At the r²SCAN+U level, ZnCoFe4O8 (R3m) shows an electron density-of-states effective mass of 4.1 m₀, a 300 K effective density of conduction-band states N$_{C}$ of 2.1e+20 cm⁻³, an energy separation to the next conduction band of the same spin of 0.00 eV, a separation between the spin-up and spin-down conduction band minima of 0.37 eV, a hole mass of 1.8 m₀ and a m$_{h}$* (DOS) of 2.7 m₀.

According to PBEsol+SOC, orthorhombic Ca$_{4}$PtGa$_{3}$ (Pmm2) has an electrical resistivity at 300 K of 48.0 uOhm cm.